{"formula": "MoRu", "sg": "C2/m, #12", "xc": "r2SCAN", "Fermi-level density of states [per eV per atom]": 0.59}
{"formula": "HfZr2Pt4Sb4", "sg": "I-42m", "case": "holes", "xc": "HSE06 with spin–orbit coupling", "maximum PF/τ at room temperature [×10¹⁰ W/(m K² s)]": 13, "maximum PF/τ at 600 K [×10¹⁰ W/(m K² s)]": 34, "maximum PF/τ at 900 K [×10¹⁰ W/(m K² s)]": 49}
{"formula": "a-O-Ta (28.6 at.% Ta, balance O)", "case": "Pt at the Ta position (PtTa), averaged over sites", "xc": "HSE06", "remark": "this method missed its lab check; a learned potential made the glass", "0 → -1 charge transition level above the valence band top, atoms fixed in the relaxed structure of charge state 0 [eV]": 2.93, "vertical trap depth below the conduction band edge for q = 0 → -1 [eV]": 1.95, "-1 → 0 charge transition level above the valence band top, atoms fixed in the relaxed structure of charge state -1 [eV]": 0.53, "vertical trap depth below the conduction band edge for q = -1 → 0 [eV]": 4.35, "-2 → -1 charge transition level above the valence band top, atoms fixed in the relaxed structure of charge state -2 [eV]": 1.04, "vertical trap depth below the conduction band edge for q = -2 → -1 [eV]": 3.84}
{"formula": "Li3Lu3Zn2Ag", "sg": "P-62m, #189", "xc": "HSE06", "volume [Å^3/atom]": 21}
{"formula": "ScRuZn2", "sg": "I4/mmm, #139", "case": "in the unit cell of YRuZn2", "xc": "HSE06", "theoretical band gap [eV]": 0.0}
{"formula": "In(101) on a MoN(0001) substrate", "xc": "r2SCAN+rVV10", "interface separation energy [J m-2]": 1.88, "W_adh (upper limit 2 × metal surface energy) [J m-2]": 1.03, "contact angle [deg]": 0, "interlayer distance at the interface [angstrom]": 1.71}
{"formula": "YTeF", "sg": "P63/mmc", "xc": "HSE06", "theoretical band gap [eV]": 1.2}
{"formula": "SrLaAgTe3", "sg": "Cmcm, #63", "xc": "r2SCAN+rVV10 shifted to the HSE06 gap", "long-wavelength refractive index": 2.80, "optical permittivity ε_opt": 7.85, "optical constant n at 589 nm": 3.23, "optical birefringence (λ → ∞)": 0.025, "birefringence Δn at 589 nm": 0.117, "E_onset (direct absorption, α = 1/μm) [eV]": 2.02}
{"formula": "Pd5AgS", "sg": "P4/mmm, #123", "xc": "r2SCAN", "average Bader volume per Pd atom [Å^3]": 15.9, "average Bader volume per Ag atom [Å^3]": 15.3, "average Bader volume per S atom [Å^3]": 13.4}
{"formula": "K2Pt(CN)4Br2", "sg": "P21/c", "xc": "r2SCAN", "NN C–N separation [angstrom]": 1.16, "NN Pt–C separation [angstrom]": 2.00, "NN Pt–Br separation [angstrom]": 2.51, "NN K–N separation [angstrom]": 2.86}
{"formula": "Sr2FeGaO5", "sg": "Cmc2_1, #36", "xc": "r2SCAN+U", "2p orbital population per O atom (occupied states)": 5.2, "oxygen 2p band centre (filled states only, valence band top at zero) [eV]": -2.05}
{"formula": "ZrCoIrIn", "sg": "F-43m", "xc": "r2SCAN", "DOS at E_F with SOC [per eV per atom]": 0.30}
{"formula": "InAl3NAs3", "sg": "Pmm2, #25", "xc": "r2SCAN", "Hill shear modulus [GPa]": 45.31, "VRH Young's modulus [GPa]": 115.8, "Poisson's ratio (Hill)": 0.277, "Vickers hardness H_V from an empirical formula [GPa]": 6.842, "polycrystalline longitudinal sound velocity [km s⁻¹]": 5.704}
{"formula": "Fe3Co2Ni7", "sg": "Pmmm, #47", "case": "Au at the Ni position (AuNi) (site 4 of 4), 14.3% Au substitution", "xc": "PBEsol", "lattice parameter a [angstrom]": 3.503, "cell parameter along the b axis [angstrom]": 3.585, "cell parameter along the c axis [angstrom]": 10.67, "mean dopant–neighbour distance over the 12 closest atoms [angstrom]": 2.565, "volumetric strain based on volume per atom [%]": 5.776}
{"formula": "trirutile iron tellurate", "xc": "r2SCAN+U", "elastic tensor component C11 [GPa]": 263, "elastic tensor component C12 [GPa]": 168, "elastic tensor component C13 [GPa]": 144, "elastic tensor component C33 [GPa]": 412, "elastic tensor component C44 [GPa]": 104, "elastic tensor component C66 [GPa]": 184}
{"formula": "Nb5Si3/AlGaN2(0001) interface", "xc": "r2SCAN with HSE06 band edges", "remark": "this method failed its lab check", "E_c − E_F at the interface [eV]": 1.79, "E_F − E_v at the interface [eV]": 2.39}
{"formula": "BaAl2(P2O7)2", "sg": "P-1, #2", "case": "C at the O position (CO), 2i site at (0.23, 0.64, 0.98), under the growth conditions most favorable for the defect", "xc": "r2SCAN with HSE06 band edges", "E_form (E_F at midgap) [eV]": 5.26}
{"formula": "CaLaIn2", "sg": "I4/mmm, #139", "xc": "r2SCAN", "mean Bader charge on calcium atoms [e]": 1.29, "mean Bader charge on lanthanum atoms [e]": 1.23, "mean Bader charge on indium atoms [e]": -1.26}
{"formula": "V4ZnSi3", "sg": "P-6c2, #188", "xc": "r2SCAN", "ρ [g/cm^3]": 5.46, "formation energy with respect to competing phases [meV per atom]": 191, "cohesive energy [eV/atom]": 4.60, "total DOS at the Fermi energy [per eV per atom]": 0.65}
{"formula": "AuZn", "sg": "Pmma, #51", "xc": "r2SCAN+rVV10", "density of states within about 0.4 eV of the Fermi energy [states/eV per atom]": 0.220}
{"formula": "A15 Ta3Sn", "xc": "r2SCAN", "superconducting energy gap [meV]": 4.1, "relative spread of the superconducting gap [%]": 20, "λ_L [nm]": 88, "coherence length in the superconducting state [nm]": 4.3, "renormalized Sommerfeld coefficient γ_0(1 + λ_ep) [mJ/(K² mol of formula units)]": 48, "Fermi-level density of states g(E_F) summed over spin [per eV per atom]": 1.66}
{"formula": "SrLa2Cu3Ag3", "sg": "P-62m, #189", "xc": "r2SCAN", "formation enthalpy [eV/atom]": -0.2}
{"formula": "Ba2Zn3Al5", "sg": "Ibam", "xc": "r2SCAN", "mean Bader charge on barium atoms [e]": 1.16, "mean Bader charge on zinc atoms [e]": -0.94, "mean Bader charge on aluminum atoms [e]": 0.10}
{"formula": "MgCuP", "sg": "Pnma, #62", "case": "Cu self-interstitial (Cu(i)), growth conditions most conducive to defect formation", "xc": "r2SCAN with HSE06 band edges", "E_form at the VBM (q = +1) [eV]": 1.82, "E_form at the VBM (q = 0) [eV]": 2.30}
{"formula": "CuGa3As2Se2", "sg": "P-4m2, #115", "case": "H interstitial defect (H(i)), growth conditions most conducive to defect formation", "xc": "r2SCAN with HSE06 band edges", "E_form at the VBM (q = +1) [eV]": 1.24, "E_form at the VBM (q = -1) [eV]": 2.90}
{"formula": "Ca2Pd2Al", "sg": "Immm, #71", "xc": "r2SCAN", "shear modulus [GPa]": 30.1, "elastic modulus [GPa]": 78.4, "Poisson's ratio ν": 0.30, "ρ [g/cm^3]": 4.89, "bulk modulus [GPa]": 64.6, "elastic anisotropy index Aᵁ": 0.43}
{"formula": "As8Te3", "sg": "R-3m, #166", "case": "ε_biax = -3% in the (0001) plane", "xc": "r2SCAN+D3(BJ)", "density of states within about 0.4 eV of the Fermi energy [states/eV per atom]": 0.210, "strain energy per atom [meV per atom]": 14.94, "half-trace of the in-plane stress tensor (compression negative) [GPa]": -3.289}
{"formula": "Sr3Li4Si2", "sg": "C2/m", "xc": "r2SCAN", "formation enthalpy [eV/atom]": -0.2}
{"formula": "Zr4MoN4", "sg": "I4/m, #87", "case": "ε_biax = +1.5% in the (001) plane", "xc": "MS-PBEl", "density of states within about 0.2 eV of the Fermi energy [states/eV per atom]": 0.269, "strain energy per atom [meV per atom]": 9.224, "half-trace of the in-plane stress tensor (compression negative) [GPa]": 7.840}
{"formula": "Dy2ZrS5", "sg": "Pnma", "xc": "r2SCAN", "remark": "4f levels left out", "linear pressure coefficient of E_g [meV/GPa]": -16.0, "theoretical hydrostatic deformation potential of the gap (dE_g/dlnV) [eV]": 1.46, "theoretical direct-gap volume deformation potential a_V [eV]": 1.46, "bulk modulus [GPa]": 91.3}
{"formula": "ZrMo3S4Se2Te2", "sg": "P1, #1", "xc": "LDA", "remark": "doubtful: it includes the strain energy of another functional's geometry", "energy of mixing ΔE_mix (reference states: Mo2S2SeTe and Zr2S2SeTe, both in space group Cm) [meV per atom]": 47.90}
{"formula": "Rb2B2P2S9", "sg": "Pmn2_1, #31", "xc": "r2SCAN+rVV10", "effective mass of electrons [mₑ]": 0.98}